Computed values

Within r2SCAN, Al3GaZn2 (No. 12) is found to have an energy above hull of 61 meV/atom, a cohesive energy of 2.70 eV/atom, a states at Fermi level of 0.34 per eV per atom, an unenhanced Sommerfeld coefficient of 4.80 mJ/(mol K²) and a density of 4.96 g/cm³.

Within r2SCAN+rVV10, La5ScSe6 (No. 12) is found to have an energy above hull of 40 meV/atom, a cohesive energy of 5.63 eV/atom, a states at Fermi level of 0.64 per eV per atom, an unenhanced Sommerfeld coefficient of 18.0 mJ/(mol K²) and a density of 6.28 g/cm³.

Within r2SCAN, CuPdRhZn (No. 216) is found to have an energy above hull of 72 meV/atom, a cohesive energy of 3.98 eV/atom, a states at Fermi level of 0.86 per eV per atom, an unenhanced Sommerfeld coefficient of 8.08 mJ/(mol K²) and a density of 10.58 g/cm³.

Within r2SCAN+U, Cr4O7 (No. 2) is found to have an energy above hull of 15 meV/atom, a states at Fermi level of 0.25 per eV per atom, an unenhanced Sommerfeld coefficient of 6.4 mJ/(mol K²) and a density of 4.96 g/cm³.

Within r2SCAN, LaSnZn (No. 187) is found to have an energy above hull of 45 meV/atom, a cohesive energy of 3.61 eV/atom, a states at Fermi level of 0.56 per eV per atom, an unenhanced Sommerfeld coefficient of 3.96 mJ/(mol K²), a density of 6.76 g/cm³ and a formation energy with spin-orbit coupling of -0.727 eV/atom.

FePd3 (No. 166) was studied in r2SCAN, where its energy above hull equals 64 meV/atom, its cohesive energy equals 4.34 eV/atom, its states at Fermi level equals 0.70 per eV per atom, its unenhanced Sommerfeld coefficient equals 6.64 mJ/(mol K²) and its density equals 10.82 g/cm³. In the lab, FePd3 (Pm-3m) shows a Sommerfeld coefficient of 32.68 mJ/(mol K²) (atomically ordered alloy).

EuRh2Si2 (No. 139) was studied in r2SCAN, where its energy above hull equals 0.0 meV/atom, its cohesive energy equals 5.55 eV/atom, its states at Fermi level equals 0.53 per eV per atom, its unenhanced Sommerfeld coefficient equals 6.20 mJ/(mol K²) and its density equals 8.05 g/cm³.

Ca5Ga5Sn (No. 187) was studied in r2SCAN, where its energy above hull equals 56 meV/atom, its cohesive energy equals 3.11 eV/atom, its states at Fermi level equals 0.35 per eV per atom, its unenhanced Sommerfeld coefficient equals 9.1 mJ/(mol K²), its density equals 4.19 g/cm³ and its formation energy with spin-orbit coupling equals -0.581 eV/atom.